Computed values

Crystal  Space group  Theory  Result
HfTiMnIr  F-43m  r2SCAN meta-GGA  cell volume V (16 atoms) 243.8 Å³
In3BP2Sb2  Cm  PET-MAD-S 1.6+D3(BJ) (machine-learned potential)  volume of the unit cell 402.2 Å³; number of formula units Z 2
Nb4AlC3  P63/mmc  SCAN  unit cell volume 206.6 Å³; number of atoms in the cell 16
VFe3B4  P21/m  r2SCAN meta-GGA  volume of the unit cell 133.6 Å³; number of atoms in the cell 16; volume per atom 8.350 Å³
Sr2Si5N8  Pmn21  r²SCAN+rVV10  cell volume (Z = 2) 361.8 Å³
InGaBP3  P3m1  PET-OMAD-S (machine-learned potential)  unit-cell volume 112.1 Å³; number of atoms in the cell 6; volume per atom 18.68 Å³
Nb2TaC3  P-3m1  GGA-PBEsol  unit cell volume (6 atoms) 65.96 Å³
SnGeSi2O8  Pmmm  RPBE  cell volume 120.2 Å³; number of formula units Z 1; volume per atom 10.02 Å³
rock salt scandium monoselenide  -  GGA-PBE  cell volume V 163.7 Å³; number of formula units Z 4
chalcopyrite silver thioaluminate  -  GAM  unit cell volume 358.0 Å³; number of atoms in the cell 16; volume per atom 22.38 Å³
Ir2ZnGa  P4/mmm  HSE06 hybrid DFT  volume of the conventional unit cell 54.53 Å³; number of atoms in the cell 4; volume per atom 13.63 Å³
Ga3AlSb2As2  Pmm2  r2SCAN meta-GGA  conventional cell volume 412.9 Å³; number of formula units Z 2; volume per atom 25.81 Å³
Nb5Sb  Cmmm  GGA-PBEsol  volume of the conventional unit cell (12 atoms) 214.9 Å³; volume per atom 17.91 Å³
Mn2NiSi  F-43m  r2SCAN meta-GGA  cell volume 192.0 Å³; number of atoms in the cell 16
Ba2Si5N8  Pmn21  r2SCAN meta-GGA  volume of the unit cell 378.3 Å³; number of atoms in the cell 30
Ti2Co2Cu2GaAl  P-4m2  PET-OMat-S (machine-learned potential)  unit cell volume (8 atoms) 103.7 Å³; volume per atom 12.96 Å³